{"formula": "rhombohedral LaPt9In2", "sg": "R-3m, no. 166", "xc": "r2SCAN meta-GGA", "magnitude of the In quadrupole coupling constant [MHz]": 42.1, "highest zero-field quadrupole resonance frequency of the In nuclei [MHz]": 7.01}
{"formula": "monoclinic KMnSnCl5", "sg": "C2/c, no. 15", "xc": "r2SCAN+U+rVV10", "magnitude of the Mn quadrupole coupling constant [MHz]": 14.2, "highest zero-field quadrupole resonance frequency of the Mn nuclei [MHz]": 4.01, "electric field gradient Vzz at Sn [×10²¹ V/m²]": -8.51, "tin electric field gradient (EFG) asymmetry parameter": 0.14}
{"formula": "hexagonal BaCaPt8B2", "sg": "P6/mmm, no. 191", "xc": "r2SCAN meta-GGA", "magnitude of the Ca quadrupole coupling constant [MHz]": 2.59, "highest zero-field quadrupole resonance frequency of the Ca nuclei [MHz]": 0.555, "boron electric field gradient (EFG) asymmetry parameter": 0.00}
{"formula": "monoclinic BiGaTe3", "sg": "P21/m, no. 11", "xc": "r2SCAN+rVV10", "magnitude of the Ga quadrupole coupling constant [MHz]": 19.1, "highest zero-field quadrupole resonance frequency of the Ga nuclei [MHz]": 9.56}
{"formula": "tetragonal Cs2MnI5", "sg": "P4/mmm, no. 123", "xc": "r2SCAN+U+rVV10", "magnitude of the Mn quadrupole coupling constant [MHz]": 18.7, "highest zero-field quadrupole resonance frequency of the Mn nuclei [MHz]": 5.60}
{"formula": "cubic potassium trithioantimonate(III)", "sg": "P213, no. 198", "xc": "r2SCAN+rVV10", "magnitude of the S quadrupole coupling constant [MHz]": 24.1, "highest zero-field quadrupole resonance frequency of the S nuclei [MHz]": 12.1}
{"formula": "RaNi3V2O8(OH)2", "sg": "R-3m", "xc": "r2SCAN+U", "magnitude of the H quadrupole coupling constant [MHz]": 0.231, "highest zero-field quadrupole resonance frequency of the H nuclei [MHz]": 0.173}
{"formula": "stannite CuZn2InS4", "xc": "r2SCAN meta-GGA", "magnitude of the Zn quadrupole coupling constant [MHz]": 1.52, "highest zero-field quadrupole resonance frequency of the Zn nuclei [MHz]": 0.456, "electric field gradient Vzz at In [×10²¹ V/m²]": -1.25, "indium electric field gradient (EFG) asymmetry parameter": 0.00, "magnitude of the In quadrupole coupling constant [MHz]": 23.4, "highest zero-field quadrupole resonance frequency of the In nuclei [MHz]": 3.90}